DFT-r2SCAN gives Ba₆Ag₅Au in Cmmm, orthorhombic a bare conduction-electron plasma energy E_p of 4.45 eV, a lowest bare plasma energy over all polarisations of 4.35 eV, a lowest-energy plasmon of 8.71 eV, a solar-weighted absorptance of an optically thick sample of 50 %, a T_vis of a 10 nm film of 45 % and a hyperbolic bandwidth of 0.00 eV.

DFT-r2SCAN predicts that ScTiS in P4/nmm has a bare conduction-electron plasma energy E_p of 1.54 eV, a lowest-energy plasmon of 18.58 eV, a solar-weighted absorptance of an optically thick sample of 54 %, a T_vis of a 10 nm film of 36 % and an interband ε_2 averaged over 800–2500 nm of 25.

DFT-r2SCAN predicts that ZrNbW₄ in F4̄3m, cubic has a bare conduction-electron plasma energy E_p of 4.92 eV, a lowest-energy plasmon of 21.02 eV, a solar-weighted absorptance of an optically thick sample of 42 %, a T_vis of a 10 nm film of 12 % and an interband ε_2 averaged over 800–2500 nm of 22.

DFT-r2SCAN predicts that LaPt₃Ge in Cmcm, orthorhombic has a bare conduction-electron plasma energy E_p of 3.67 eV, a lowest bare plasma energy over all polarisations of 2.64 eV, a lowest-energy plasmon of 12.52 eV, a solar-weighted absorptance of an optically thick sample of 43 %, a T_vis of a 10 nm film of 26 % and a hyperbolic bandwidth of 0.00 eV.

DFT-r2SCAN gives CaMgGa₆ in Pmm2, orthorhombic a bare conduction-electron plasma energy E_p of 5.85 eV, a lowest bare plasma energy over all polarisations of 3.86 eV, a lowest-energy plasmon of 13.27 eV, a −ε′/ε″ (633 nm) of 0.32, a solar-weighted absorptance of an optically thick sample of 29 % and a T_vis of a 10 nm film of 13 %.

r²SCAN+rVV10 predicts that Ba2NiCuSb2 in P-6m2 has a bare conduction-electron plasma energy E_p of 2.82 eV, a lowest bare plasma energy over all polarisations of 0.22 eV, a lowest-energy plasmon of 11.16 eV, a solar-weighted absorptance of an optically thick sample of 61 %, a T_vis of a 10 nm film of 44 % and a hyperbolic bandwidth of 0.27 eV.

DFT-r2SCAN predicts that Cu4ZnGe in Cmcm has a bare conduction-electron plasma energy E_p of 6.79 eV, a lowest bare plasma energy over all polarisations of 5.55 eV, a lowest-energy plasmon of 14.86 eV, a −ε′/ε″ (633 nm) of 1.1, a solar-weighted absorptance of an optically thick sample of 23 % and a T_vis of a 10 nm film of 27 %.

r²SCAN+rVV10 predicts that BaPdBr₅ in C2/c, monoclinic has a bare conduction-electron plasma energy E_p of 2.03 eV, a lowest bare plasma energy over all polarisations of 0.14 eV, a lowest-energy plasmon of 2.13 eV, an energy width of the transparent range above the plasmon of 0.00 eV, a solar-weighted absorptance of an optically thick sample of 67 % and a T_vis of a 10 nm film of 52 %.

DFT-r2SCAN predicts that CaAgGa₄ in Cmcm, orthorhombic has a bare conduction-electron plasma energy E_p of 4.67 eV, a lowest bare plasma energy over all polarisations of 3.95 eV, a lowest-energy plasmon of 12.91 eV, a −ε′/ε″ (633 nm) of 0.64, a solar-weighted absorptance of an optically thick sample of 26 % and a T_vis of a 10 nm film of 15 %.

DFT-r2SCAN gives BaSr₂Al₉ in R3̄m, rhombohedral a bare conduction-electron plasma energy E_p of 3.83 eV, a lowest-energy plasmon of 12.42 eV, a −ε′/ε″ (633 nm) of 0.42, a solar-weighted absorptance of an optically thick sample of 32 %, a T_vis of a 10 nm film of 18 % and a hyperbolic bandwidth of 0.00 eV.

DFT-r2SCAN predicts that TaPd₅Al₂ in I4/mmm, tetragonal has a bare conduction-electron plasma energy E_p of 3.52 eV, a lowest bare plasma energy over all polarisations of 2.33 eV, a solar-weighted absorptance of an optically thick sample of 44 %, a T_vis of a 10 nm film of 12 %, a hyperbolic bandwidth of 0.03 eV and an interband ε_2 averaged over 800–2500 nm of 24.

DFT-r2SCAN predicts that Ca₂Hg in Pnma, orthorhombic has a bare conduction-electron plasma energy E_p of 2.91 eV, a lowest bare plasma energy over all polarisations of 2.22 eV, a lowest-energy plasmon of 7.54 eV, a −ε′/ε″ (633 nm) of 0.87, a solar-weighted absorptance of an optically thick sample of 34 % and a T_vis of a 10 nm film of 41 %.

DFT-r2SCAN predicts that Ca₃ZnGa₃Ge₂ in P6̄2m, hexagonal has a bare conduction-electron plasma energy E_p of 3.51 eV, a lowest bare plasma energy over all polarisations of 3.39 eV, a lowest-energy plasmon of 13.42 eV, a solar-weighted absorptance of an optically thick sample of 40 %, a T_vis of a 10 nm film of 13 % and a hyperbolic bandwidth of 0.00 eV.

DFT-r2SCAN gives Sc₃Au₄Zn₂Ga₂ in P3̄m1, trigonal a bare conduction-electron plasma energy E_p of 3.72 eV, a lowest bare plasma energy over all polarisations of 3.60 eV, a lowest-energy plasmon of 12.23 eV, a −ε′/ε″ (633 nm) of 0.19, a solar-weighted absorptance of an optically thick sample of 41 % and a T_vis of a 10 nm film of 25 %.

DFT-r2SCAN predicts that LaY₂Ir₉ in R3̄m, rhombohedral has a bare conduction-electron plasma energy E_p of 3.10 eV, a lowest bare plasma energy over all polarisations of 2.99 eV, a lowest-energy plasmon of 14.23 eV, a −ε′/ε″ (633 nm) of 0.31, a solar-weighted absorptance of an optically thick sample of 34 % and a T_vis of a 10 nm film of 15 %.

r²SCAN+rVV10 predicts that Pt₃Au₃Te₈ in R3̄m, rhombohedral has a bare conduction-electron plasma energy E_p of 2.67 eV, a lowest bare plasma energy over all polarisations of 2.61 eV, a lowest-energy plasmon of 16.89 eV, a solar-weighted absorptance of an optically thick sample of 49 %, a T_vis of a 10 nm film of 30 % and a hyperbolic bandwidth of 0.00 eV.